{"compound": "BaMn3Fe3O11", "space_group": "Cmcm", "method": "r2SCAN+U", "total spin moment per formula unit [μB]": 5.00}
{"compound": "MgZnS2", "space_group": "Pnma", "method": "r2SCAN", "total spin moment per formula unit [μB]": 0.00}
{"compound": "CrC2", "space_group": "P6/mmm, #191", "method": "PBEsol", "remark": "not the ground state", "total spin moment per formula unit [μB]": 2.07}
{"compound": "NiGa2O4", "space_group": "Imma, #74", "method": "r2SCAN+U+rVV10", "total spin moment per formula unit [μB]": 0.00}
{"compound": "TlBeCrTe3", "space_group": "P21/m, #11", "method": "r2SCAN+rVV10", "total spin moment per formula unit [μB]": 0.00}
{"compound": "Ca3CoO4", "space_group": "Pmmm, #47", "method": "r2SCAN", "total spin moment per formula unit [μB]": 0.00}
{"compound": "wolframite-type ScNbO4", "space_group": "P2/c, #13", "method": "PBE", "total spin moment per formula unit [μB]": 0.00}
{"compound": "HfNiAs2", "space_group": "Pnnm, #58", "method": "r2SCAN+rVV10", "total spin moment per formula unit [μB]": 0.00}
{"compound": "ZrTa4C5", "space_group": "I4/m, #87", "method": "PBE", "total spin moment per formula unit [μB]": 0.00}
{"compound": "Ca2Rh3", "space_group": "Immm", "method": "WC", "remark": "other calculations of this phase find no net moment", "total spin moment per formula unit [μB]": 0.70}
{"compound": "TiCl4", "space_group": "P21/c", "method": "r2SCAN+U", "total spin moment per formula unit [μB]": 0.00}
{"compound": "NaZnNi3O5", "space_group": "P-1, #2", "method": "r2SCAN", "total spin moment per formula unit [μB]": 0.00}
{"compound": "LaPt2Ni3", "space_group": "P6/mmm, #191", "method": "HSE06", "remark": "doubtful: the run may have ended in a false, metastable or unconverged electronic or spin state", "total spin moment per formula unit [μB]": 2.37}
{"compound": "BaTlP", "space_group": "P63/mmc, #194", "method": "r2SCAN+rVV10", "total spin moment per formula unit [μB]": 0.00}
{"compound": "Os2B3", "space_group": "P63/mmc, #194", "method": "r2SCAN", "total spin moment per formula unit [μB]": 0.00}
{"compound": "FeIr2Rh", "space_group": "I-4m2", "method": "v2-sregTM", "remark": "other calculations of this phase find no net moment", "total spin moment per formula unit [μB]": 3.19}
{"compound": "Co2Pt4AuNi", "space_group": "P4mm", "method": "PBEsol", "remark": "another spin order may be lower", "total spin moment per formula unit [μB]": 5.83}
{"compound": "LiAuF4", "space_group": "I4/mcm, #140", "method": "r2SCAN", "total spin moment per formula unit [μB]": 0.00}
{"compound": "AlWO4", "space_group": "Pmn21, #31", "method": "r2SCAN+U", "total spin moment per formula unit [μB]": 0.00}
{"compound": "alpha-Mn2GeO4", "method": "r2SCAN", "total spin moment per formula unit [μB]": 0.00}
{"compound": "NaLiTa2O6", "space_group": "R3", "method": "r2SCAN", "total spin moment per formula unit [μB]": 0.00}
{"compound": "NaOH", "space_group": "Pbcm", "method": "r2SCAN+rVV10", "total spin moment per formula unit [μB]": 0.00}
{"compound": "Th6Ir2O8H9", "space_group": "P4/m, #83", "method": "r2SCAN+rVV10", "total spin moment per formula unit [μB]": 0.00}
{"compound": "PuAl3", "space_group": "Pm-3m", "method": "PBEsol", "total spin moment per formula unit [μB]": 0.00}
{"compound": "BaYbCu2P2", "space_group": "P-3m1, #164", "method": "r2SCAN", "total spin moment per formula unit [μB]": 0.00}
{"compound": "TiCoGe", "space_group": "P-62m", "method": "MS2", "remark": "other calculations of this phase find no net moment", "total spin moment per formula unit [μB]": 1.00}
{"compound": "Ti5TaIn4", "space_group": "P4/mmm, #123", "method": "r2SCAN", "total spin moment per formula unit [μB]": 0.00}
{"compound": "Pb2Mn2CrO9", "space_group": "P-1, #2", "method": "r2SCAN+U", "total spin moment per formula unit [μB]": 6.00}
{"compound": "MoMnCrO6", "space_group": "P312, #149", "method": "HSE06", "remark": "not the ground state", "total spin moment per formula unit [μB]": 7.00}
{"compound": "ScAl3O3N2", "space_group": "P63mc, #186", "method": "r2SCAN", "total spin moment per formula unit [μB]": 0.00}
{"compound": "MnZnCr4O8", "space_group": "I-4m2, #119", "method": "r2SCAN", "total spin moment per formula unit [μB]": 0.00}
{"compound": "Na2PuCl6", "space_group": "C2/m, #12", "method": "LDA+U+SOC", "remark": "another spin order may be lower", "total spin moment per formula unit [μB]": 3.58}